Calculated properties

* tetragonal As2CuNp [#129]: DFT (r2SCAN) E_above_hull 11 meV atom⁻¹, E_coh 4.30 eV/atom, DOS at E_F 0.33 per eV per atom, bare Sommerfeld coefficient 3.12 mJ/(mol K²), density 9.69 g/cc, spin-orbit-corrected formation energy per atom -0.766 eV/atom
* Ca2Rh3PtSi4 [P-4m2]: DFT (r2SCAN) E_above_hull 89 meV atom⁻¹, E_coh 5.44 eV/atom, DOS at E_F 0.56 per eV per atom, bare Sommerfeld coefficient 13.2 mJ/(mol K²), density 6.91 g/cc, spin-orbit-corrected formation energy per atom -0.948 eV/atom
* Ti4GaC3 [P63/mmc]: DFT (r2SCAN) molar heat capacity at constant volume at 50 K 15.2 J/(mol K), molar heat capacity at constant volume at 100 K 50.4 J/(mol K), molar heat capacity at constant volume at 200 K 111.2 J/(mol K), molar heat capacity at constant volume at 298 K 146.4 J/(mol K), molar heat capacity at constant volume at 600 K 183.2 J/(mol K), molar heat capacity at constant volume at 1000 K 193.6 J/(mol K)
* cubic MgPtRhY [#216]: DFT (r2SCAN) E_above_hull 49 meV atom⁻¹, E_coh 5.12 eV/atom, DOS at E_F 0.51 per eV per atom, bare Sommerfeld coefficient 4.80 mJ/(mol K²), density 9.49 g/cc, spin-orbit-corrected formation energy per atom -0.863 eV/atom
* MgSc2SnO6 [R3]: DFT (r2SCAN) vibrational entropy S_vib at T = 50 K 5 J/(mol K), vibrational entropy S_vib at T = 100 K 28 J/(mol K), vibrational entropy S_vib at T = 200 K 98 J/(mol K), vibrational entropy S_vib at T = 298 K 164 J/(mol K), vibrational entropy S_vib at T = 600 K 314 J/(mol K), vibrational entropy S_vib at T = 1000 K 435 J/(mol K)
* ZrAuZn4 [P6/mmm]: DFT (r2SCAN) E_above_hull 13 meV atom⁻¹, E_coh 2.80 eV/atom, DOS at E_F 0.39 per eV per atom, bare Sommerfeld coefficient 5.52 mJ/(mol K²), density 9.52 g/cc, spin-orbit-corrected formation energy per atom -0.310 eV/atom
* tetragonal BiNbZr [#139]: DFT (r2SCAN) E_above_hull 44 meV atom⁻¹, E_coh 5.08 eV/atom, DOS at E_F 0.52 per eV per atom, bare Sommerfeld coefficient 3.69 mJ/(mol K²), density 9.68 g/cc, spin-orbit-corrected formation energy per atom -0.238 eV/atom
* cubic Ga2Nd3Ni6 [#229]: DFT (r2SCAN) E_above_hull 15 meV atom⁻¹, DOS at E_F 0.73 per eV per atom, bare Sommerfeld coefficient 19.0 mJ/(mol K²), density 8.42 g/cc
* monoclinic CuO7P2Sr [#14]: DFT (r2SCAN) vibrational entropy S_vib at T = 50 K 13 J/(mol K), vibrational entropy S_vib at T = 100 K 51 J/(mol K), vibrational entropy S_vib at T = 200 K 129 J/(mol K), vibrational entropy S_vib at T = 298 K 194 J/(mol K), vibrational entropy S_vib at T = 600 K 342 J/(mol K), vibrational entropy S_vib at T = 1000 K 470 J/(mol K)
* orthorhombic V5Zn [#65]: DFT (r2SCAN) E_above_hull 10 meV atom⁻¹, E_coh 4.16 eV/atom, DOS at E_F 0.80 per eV per atom, bare Sommerfeld coefficient 11.28 mJ/(mol K²), density 6.46 g/cc
* monoclinic hafnium trisulfide (HfS3) [#11]: harmonic phonons in HSE06+D3 (as a correction to r2SCAN+rVV10's) upper edge divided by lower edge of the lowest-frequency gap in the HSE06 phonon spectrum (set to 1 without a gap) 1.49, HSE06 zero-point energy 44.8 meV atom⁻¹, vibrational entropy at 298 K (HSE06) 106.8 J/(mol K), C_V (298 K, harmonic, HSE06) 87.6 J/(mol K)
* hexagonal CoGa5La3 [#189]: PBEsol+DMFT electronic specific heat coefficient 13.446 mJ/(mol K²)
* cubic Nb3Ru [#223]: DFT (r2SCAN) mean coefficient of linear thermal expansion at room temperature 5.608 10⁻⁶/K, Grüneisen γ(300 K) 1.578, C_p at room temperature 96.68 J/(mol K), absolute entropy at 298.15 K 127.00 J/(mol K)
* tetragonal Mo2NbV [#123]: DFT (PBEsol) minimum optical phonon frequency ω_min at the Γ point (imaginary modes negative) 192.0 1/cm, mean coefficient of linear thermal expansion at room temperature 5.914 10⁻⁶/K, linear thermal expansion coefficient perpendicular to the c axis at room temperature 5.692 10⁻⁶/K, α_c at room temperature 6.359 10⁻⁶/K, Grüneisen γ(300 K) 1.632, C_p at room temperature 94.64 J/(mol K)
* GdNi2P2 [I4/mmm]: PBEsol+DMFT electronic specific heat coefficient 4.370 mJ/(mol K²)
* orthorhombic BaCaSn3 [#63]: DFT (r2SCAN) E_above_hull 58 meV atom⁻¹, E_coh 3.44 eV/atom, DOS at E_F 0.31 per eV per atom, bare Sommerfeld coefficient 3.65 mJ/(mol K²), density 5.18 g/cc, spin-orbit-corrected formation energy per atom -0.662 eV/atom